DFT results

1. Rb4La3CeSe8 (space group R-3m): r²SCAN+rVV10 S_vib(50 K) 112 J/(mol K), S_vib(100 K) 299 J/(mol K), S_vib(200 K) 546 J/(mol K), S_vib(298 K) 699 J/(mol K), S_vib(600 K) 974 J/(mol K), S_vib(1000 K) 1178 J/(mol K)
2. monoclinic La₄SnBiTe₂ (space group P2/m): r²SCAN+rVV10 E_above_hull 7 meV atom⁻¹, cohesive energy E_c 5.02 eV per atom, density of states at the Fermi level 0.31 per eV per atom, γ_band 5.76 mJ/(mol K²), density ρ 6.74 g/cm³, E_form (SOC) -1.520 eV per atom
3. orthorhombic YZn₅Ga₂ (space group Immm): r2SCAN E_above_hull 63 meV atom⁻¹, cohesive energy E_c 2.42 eV per atom, density of states at the Fermi level 0.27 per eV per atom, γ_band 5.12 mJ/(mol K²), density ρ 6.82 g/cm³
4. monoclinic La₃Au₄Zn₇ (space group C2/m): r2SCAN E_above_hull 4 meV atom⁻¹, cohesive energy E_c 3.13 eV per atom, density of states at the Fermi level 0.45 per eV per atom, γ_band 14.8 mJ/(mol K²), density ρ 9.83 g/cm³, E_form (SOC) -0.594 eV per atom
5. orthorhombic Ba₂SnGeTe₅ (space group Cmc2₁): r²SCAN+rVV10 E_above_hull 25 meV atom⁻¹, cohesive energy E_c 3.75 eV per atom, density of states at the Fermi level 0.18 per eV per atom, γ_band 3.78 mJ/(mol K²), density ρ 5.71 g/cm³, E_form (SOC) -1.028 eV per atom
6. alpha-elemental boron (B) (space group R-3m), at 7.5 GPa: PBEsol entropy at 298.15 K 4.990 J/(mol K); vs lab value: B (phase not stated) at ambient pressure: standard entropy = 5.9 J/(mol K) (298.15 K, crystalline)
7. Ca2Pt4CuP3 (space group P-4m2): r2SCAN E_above_hull 119 meV atom⁻¹, cohesive energy E_c 4.95 eV per atom, density of states at the Fermi level 0.41 per eV per atom, γ_band 9.6 mJ/(mol K²), density ρ 9.88 g/cm³, E_form (SOC) -0.838 eV per atom
8. cubic ScAgAuZn (space group F-43m): r2SCAN E_above_hull 51 meV atom⁻¹, cohesive energy E_c 3.40 eV per atom, density of states at the Fermi level 0.51 per eV per atom, γ_band 4.80 mJ/(mol K²), density ρ 9.96 g/cm³, E_form (SOC) -0.467 eV per atom
9. cubic Y₇Zr (space group Fm-3m): r2SCAN E_above_hull 121 meV atom⁻¹, cohesive energy E_c 4.20 eV per atom, density of states at the Fermi level 1.23 per eV per atom, γ_band 23.20 mJ/(mol K²), density ρ 4.60 g/cm³
10. tetragonal Nb₅Ge₂Sb (space group I4/mcm): r2SCAN E_above_hull 28 meV atom⁻¹, cohesive energy E_c 5.77 eV per atom, density of states at the Fermi level 0.52 per eV per atom, γ_band 9.76 mJ/(mol K²), density ρ 8.63 g/cm³, E_form (SOC) -0.465 eV per atom
11. Ti3Mn (space group Immm): PBEsol+DMFT coefficient of the T-linear term in the electronic heat capacity 9.616 mJ/(mol K²)
12. bulk NiSb₃: r2SCAN reaction volume change ΔV/V_0 (elements → compound) -7.99 %, formation energy (E_form) -50.60 kJ/mol, ΔE vs. competing phases 5.84 kJ/mol, Young modulus 100.600 GPa, bulk modulus B 79.3 GPa, isotropic shear modulus G 39.0 GPa
13. La2PdPtCu (space group P21/m): r2SCAN E_above_hull 92 meV atom⁻¹, cohesive energy E_c 5.08 eV per atom, density of states at the Fermi level 0.57 per eV per atom, γ_band 6.65 mJ/(mol K²), density ρ 9.32 g/cm³, E_form (SOC) -0.757 eV per atom
14. monoclinic VTeS₂ (space group P2/m): r²SCAN+rVV10 E_above_hull 66 meV atom⁻¹, cohesive energy E_c 4.13 eV per atom, density of states at the Fermi level 0.38 per eV per atom, γ_band 3.60 mJ/(mol K²), density ρ 4.51 g/cm³, E_form (SOC) -0.733 eV per atom
15. tetragonal CoGa₅ (space group I4/mcm): r2SCAN E_above_hull 17 meV atom⁻¹, cohesive energy E_c 3.26 eV per atom, density of states at the Fermi level 0.28 per eV per atom, γ_band 3.96 mJ/(mol K²), density ρ 7.24 g/cm³
16. SrLaCu2 (space group R3m): r²SCAN+rVV10 E_above_hull 86 meV atom⁻¹, cohesive energy E_c 3.65 eV per atom, density of states at the Fermi level 0.90 per eV per atom, γ_band 8.48 mJ/(mol K²), density ρ 5.06 g/cm³